First-principles data

Task: estimate the r2SCAN result for V$_2$RhIr$_5$ (Amm2).
Answer: energy above hull 0.0 meV/atom, cohesive energy 6.84 eV/atom, states at Fermi level 0.38 per eV per atom, unenhanced Sommerfeld coefficient 7.12 mJ/(mol K²), density 17.64 g/cm³ and formation energy with spin-orbit coupling -0.537 eV/atom

Task: estimate the PBEsol+DMFT result for MnAl5 (P-62m).
Answer: electronic heat capacity coefficient γ 5.658 mJ/(mol K²)

Q: What does r2SCAN give for Hf$_2$Ta$_3$Si$_4$ (P2$_1$/c)?
A: The energy above hull is 0.0 meV/atom, the cohesive energy is 6.94 eV/atom, the states at Fermi level is 0.29 per eV per atom, the unenhanced Sommerfeld coefficient is 6.30 mJ/(mol K²), the density is 11.5 g/cm³ and the formation energy with spin-orbit coupling is -0.808 eV/atom.

Task: estimate the r2SCAN+rVV10 result for Cs4Np3VS8 (R-3m).
Answer: energy above hull 45 meV/atom, cohesive energy 4.72 eV/atom, states at Fermi level 0.21 per eV per atom, unenhanced Sommerfeld coefficient 7.8 mJ/(mol K²), density 5.67 g/cm³ and formation energy with spin-orbit coupling -1.731 eV/atom

Q: What does r2SCAN+U give for K4LiPu3O8 (C2/m)?
A: The energy above hull is 48 meV/atom, the states at Fermi level is 0.21 per eV per atom, the unenhanced Sommerfeld coefficient is 8.0 mJ/(mol K²), the density is 6.47 g/cm³ and the states at Fermi level with spin-orbit coupling is 0.22 per eV per atom.

Q: What does r2SCAN give for Cu3Al with Fe on 4 of 18 Cu sites and Zn on 2 of 6 Al sites (remark: it fails the test of stability)?
A: The volume change on forming from the elements is -2.91 %, the heat of formation is -0.0904 eV/atom and the energy above competing phases is 0.0622 eV/atom.

Task: estimate the r2SCAN result for Pd$_3$Sn with Ag substituted for 6 of the 15 Pd atoms and Pb for 1 of the 5 Sn atoms (remark: it fails the test of stability).
Answer: volume change on forming from the elements -8.85 %, heat of formation -0.2957 eV/atom and energy above competing phases 0.0787 eV/atom

Q: What does r2SCAN+U give for Ce$_2$UO$_6$ (P$\bar{3}$m1)?
A: The energy above hull is 0.0 meV/atom, the states at Fermi level is 0.56 per eV per atom, the unenhanced Sommerfeld coefficient is 11.97 mJ/(mol K²), the density is 8.32 g/cm³ and the states at Fermi level with spin-orbit coupling is 0.57 per eV per atom.

Q: What does PBEsol+DMFT give for Cr$_2$Rh$_2$C (R$\bar{3}$m)?
A: The electronic heat capacity coefficient γ is 11.920 mJ/(mol K²).

Q: What does PBEsol+DMFT give for YHfRuAg (P4mm)?
A: The electronic heat capacity coefficient γ is 7.124 mJ/(mol K²).

Task: estimate the r2SCAN result for MgAgAuAl (F$\bar{4}$3m).
Answer: energy above hull 49 meV/atom, cohesive energy 3.25 eV/atom, states at Fermi level 0.22 per eV per atom, unenhanced Sommerfeld coefficient 2.08 mJ/(mol K²), density 8.88 g/cm³ and formation energy with spin-orbit coupling -0.364 eV/atom

Q: What does r2SCAN+rVV10 give for K2ScPaTe4 (P2/m)?
A: The energy above hull is 23 meV/atom, the cohesive energy is 4.17 eV/atom, the states at Fermi level is 0.32 per eV per atom, the unenhanced Sommerfeld coefficient is 6.00 mJ/(mol K²), the density is 5.31 g/cm³ and the formation energy with spin-orbit coupling is -1.293 eV/atom.

Task: estimate the r2SCAN+rVV10 result for AsSeI (P2$_1$/c).
Answer: isochoric heat capacity (50 K) 36.6 J/(mol K), isochoric heat capacity (100 K) 57.0 J/(mol K), isochoric heat capacity (200 K) 69.0 J/(mol K), isochoric heat capacity (298 K) 72.0 J/(mol K), isochoric heat capacity (600 K) 74.1 J/(mol K) and isochoric heat capacity (1000 K) 74.7 J/(mol K)

Task: estimate the r2SCAN result for La$_3$Pd$_4$Al$_4$ (I$\bar{4}$3m).
Answer: energy above hull 89 meV/atom, cohesive energy 4.66 eV/atom, states at Fermi level 1.08 per eV per atom, unenhanced Sommerfeld coefficient 28.0 mJ/(mol K²) and density 6.59 g/cm³

Q: What does r2SCAN give for DyCoGa (Pnma)?
A: The energy above hull is 25 meV/atom, the states at Fermi level is 0.61 per eV per atom, the unenhanced Sommerfeld coefficient is 4.29 mJ/(mol K²), the density is 9.00 g/cm³ and the net moment without 4f moments is 0.00 μB per formula unit.

Q: What does r2SCAN+rVV10 give for La$_5$SeS$_4$ (Immm)?
A: The energy above hull is 7 meV/atom, the cohesive energy is 6.04 eV/atom, the states at Fermi level is 0.58 per eV per atom, the unenhanced Sommerfeld coefficient is 13.7 mJ/(mol K²) and the density is 5.80 g/cm³.

Q: What does r2SCAN, harmonic give for Fe$_2$Ni$_5$Ga (P4/mmm)?
A: The ratio of the lowest phonon gap's upper edge to its lower (1 if there is no gap) by r2SCAN is 1, the zero-point energy by r2SCAN is 36.7 meV per atom and the vibrational entropy at 298 K by r2SCAN is 227.2 J/(mol K).

Q: What does r2SCAN+U+rVV10 give for Rb$_2$CrBr$_6$ (Fm$\bar{3}$m)?
A: The energy above hull is 57 meV/atom, the states at Fermi level is 0.85 per eV per atom, the unenhanced Sommerfeld coefficient is 17.91 mJ/(mol K²) and the density is 4.28 g/cm³.

Q: What does r2SCAN+rVV10 give for ZrTiS$_6$ (Pm)?
A: The isochoric heat capacity (50 K) is 32.0 J/(mol K), the isochoric heat capacity (100 K) is 90.4 J/(mol K), the isochoric heat capacity (200 K) is 152.0 J/(mol K), the isochoric heat capacity (298 K) is 174.4 J/(mol K), the isochoric heat capacity (600 K) is 192.8 J/(mol K) and the isochoric heat capacity (1000 K) is 196.8 J/(mol K).

Q: What does r2SCAN give for Sc$_4$CoRh$_2$Au (R$\bar{3}$m)?
A: The energy above hull is 56 meV/atom, the cohesive energy is 5.18 eV/atom, the states at Fermi level is 0.55 per eV per atom, the unenhanced Sommerfeld coefficient is 10.40 mJ/(mol K²), the density is 7.77 g/cm³ and the formation energy with spin-orbit coupling is -0.793 eV/atom.

Q: What does r2SCAN give for Mn$_2$Ni$_9$Sn (P4/mmm)?
A: The energy above hull is 15 meV/atom, the cohesive energy is 4.46 eV/atom, the states at Fermi level is 0.52 per eV per atom, the unenhanced Sommerfeld coefficient is 14.9 mJ/(mol K²), the density is 8.98 g/cm³ and the formation energy with spin-orbit coupling is -0.164 eV/atom.

Q: What does r2SCAN give for Ti4BC2 (Cmcm)?
A: The energy above hull is 86 meV/atom, the cohesive energy is 6.55 eV/atom, the states at Fermi level is 0.53 per eV per atom, the unenhanced Sommerfeld coefficient is 8.75 mJ/(mol K²) and the density is 4.64 g/cm³.

Task: estimate the r2SCAN result for MgHfZn$_{17}$ (R3m).
Answer: energy above hull 20 meV/atom, cohesive energy 1.82 eV/atom, states at Fermi level 0.21 per eV per atom, unenhanced Sommerfeld coefficient 9.5 mJ/(mol K²), density 7.71 g/cm³ and formation energy with spin-orbit coupling -0.080 eV/atom

Q: What does PBEsol, harmonic, at constant volume give for Mg$_{13}$ZnGe$_{14}$Sb$_{27}$P (P1) (element: P)?
A: The harmonic heat capacity at 298 K by PBEsol is 1322 J/(mol K).

Q: What does r2SCAN give for Ag$_2$Pd$_2$RhO$_6$ (C2/m)?
A: The energy above hull is 97 meV/atom, the cohesive energy is 3.79 eV/atom, the states at Fermi level is 0.41 per eV per atom, the unenhanced Sommerfeld coefficient is 10.7 mJ/(mol K²) and the density is 6.78 g/cm³.

Task: estimate the r2SCAN result for Ti$_5$AuZn$_6$ (Immm).
Answer: energy above hull 83 meV/atom, cohesive energy 3.21 eV/atom, states at Fermi level 0.39 per eV per atom, unenhanced Sommerfeld coefficient 10.9 mJ/(mol K²), density 7.46 g/cm³ and formation energy with spin-orbit coupling -0.244 eV/atom

Q: What does r2SCAN give for Sr$_3$TiGe$_2$O$_9$ (P$\bar{3}$m1)?
A: The isochoric heat capacity (50 K) is 38 J/(mol K), the isochoric heat capacity (100 K) is 123 J/(mol K), the isochoric heat capacity (200 K) is 238 J/(mol K), the isochoric heat capacity (298 K) is 294 J/(mol K), the isochoric heat capacity (600 K) is 350 J/(mol K) and the isochoric heat capacity (1000 K) is 364 J/(mol K).

Q: What does r2SCAN give for Ti$_5$TaZn$_4$ (P4/mmm)?
A: The energy above hull is 41 meV/atom, the cohesive energy is 3.90 eV/atom, the states at Fermi level is 0.57 per eV per atom, the unenhanced Sommerfeld coefficient is 13.3 mJ/(mol K²), the density is 7.12 g/cm³ and the formation energy with spin-orbit coupling is -0.174 eV/atom.

Task: estimate the r2SCAN result for Cu$_2$HgGeTe$_2$S$_2$ (Fmm2).
Answer: vibrational entropy (50 K) 61.6 J/(mol K), vibrational entropy (100 K) 136.8 J/(mol K), vibrational entropy (200 K) 248.0 J/(mol K), vibrational entropy (298 K) 321.6 J/(mol K), vibrational entropy (600 K) 456.8 J/(mol K) and vibrational entropy (1000 K) 557.6 J/(mol K)

Q: What does r2SCAN give for MgTiCuZn (F$\bar{4}$3m)?
A: The energy above hull is 74 meV/atom, the cohesive energy is 3.05 eV/atom, the states at Fermi level is 0.51 per eV per atom, the unenhanced Sommerfeld coefficient is 4.80 mJ/(mol K²) and the density is 5.54 g/cm³.

Q: What does r2SCAN give for BaSr$_3$Pd (Pm$\bar{3}$m)?
A: The energy above hull is 23 meV/atom, the cohesive energy is 2.58 eV/atom, the states at Fermi level is 0.58 per eV per atom, the unenhanced Sommerfeld coefficient is 6.80 mJ/(mol K²) and the density is 3.61 g/cm³.

Q: What does r2SCAN, harmonic give for α-cristobalite silicon dioxide (SiO2) (P4$_1$2$_1$2)?
A: The ratio of the lowest phonon gap's upper edge to its lower (1 if there is no gap) by r2SCAN is 1.02, the zero-point energy by r2SCAN is 105.2 meV per atom and the vibrational entropy at 298 K by r2SCAN is 43.2 J/(mol K).
When it is measured, the standard entropy is 43.4 J/(mol K) (α-cristobalite, 298 K).